Simulation summary

[LDA+U] K5CoSeO2 (space group P4/mmm, no. 123): unit cell volume = 227.0 Å³, number of atoms in the cell = 9
[DFT (PBEsol)] Ti2MoIr (space group Fm-3m, no. 225): unit cell volume (Z = 4) = 235.3 Å³
[rVV10] C2H5N3S3 (space group Cc, no. 9): unit cell volume (Z = 4) = 618.2 Å³
[DFT (PBEsol)] ZrScRu (space group Pmmm): unit cell volume = 221.3 Å³, number of formula units Z = 4
[GFN1-xTB (tight binding)] WMo2ReS8 (space group Cm, no. 8) (remark: doubtful: it relaxed to a cell whose proportions differ from the given one's by over 8%): unit cell volume (Z = 2) = 418.8 Å³, volume per atom = 17.45 Å³
[r2SCAN+rVV10] CoBi3 (space group P21/c, no. 14): unit cell volume = 420.2 Å³, number of atoms in the cell = 16, volume per atom = 26.26 Å³
[r2SCAN meta-GGA] CuNO3 (space group R-3c, no. 167): unit cell volume (hexagonal axes) = 297.3 Å³, number of formula units Z = 6
[SevenNet-0 (machine-learned potential)] Cs2RbRhF6 (space group R-3, no. 148): unit cell volume (hexagonal axes) = 624.7 Å³, number of formula units Z = 3
[DFT (PBE)] LiTb2Co5B2 (space group P4/mbm, no. 127): unit cell volume (Z = 2) = 254.4 Å³, volume per atom = 12.72 Å³
[HSE06 hybrid DFT] Ca3SnO (space group P63/mmc, no. 194): unit cell volume (40 atoms) = 922.4 Å³
[r2SCAN+rVV10] HoTmGeBr2 (space group P3m1, no. 156): unit cell volume (Z = 1) = 139.0 Å³
[OFR2] MgZn2S3 (space group P31m, no. 157): unit cell volume (Z = 2) = 243.7 Å³
[HSE06+D3] ilmenite-type NaNbO3 (space group R-3): unit cell volume (hexagonal axes, Z = 6) = 369.9 Å³
[optB88-vdW] Ti2Co3Ir2Pt (space group C2/m, no. 12): unit cell volume = 212.9 Å³, number of formula units Z = 2, volume per atom = 13.31 Å³
[PBE0] Ti2O3F2 (space group Immm, no. 71): unit cell volume = 355.0 Å³, number of formula units Z = 4, volume per atom = 12.68 Å³
[DFT (PBEsol)] BeZnSe2 (space group R3m, no. 160): unit cell volume (hexagonal axes) = 235.7 Å³, number of formula units Z = 3
[r2SCAN meta-GGA] NaIF (space group I4/mmm, no. 139): unit cell volume (Z = 4) = 287.5 Å³
[DFT (PBEsol)] Li2HfZn3 (space group P4/mmm, no. 123): unit cell volume (Z = 1) = 90.40 Å³
[PET-OMat-S (machine-learned potential)] A15 V3Si (space group Pm-3n, no. 223): unit cell volume (8 atoms) = 103.9 Å³
[r2SCAN meta-GGA] LiLa3Ge3 (space group C2/m): unit cell volume (Z = 4) = 711.8 Å³
[r2SCAN+rVV10] RbCaAlS3 (space group Cmcm, no. 63): unit cell volume = 633.1 Å³, number of atoms in the cell = 24
[r2SCAN meta-GGA] LaMg3Ir2 (space group C2/m): unit cell volume = 498.5 Å³, number of formula units Z = 4, volume per atom = 20.77 Å³
[r2SCAN meta-GGA] Zr3Ru (space group I-42m, no. 121): unit cell volume (Z = 8) = 657.6 Å³
[r2SCAN meta-GGA] RbAuO2 (space group Pmmm): unit cell volume (4 atoms) = 69.96 Å³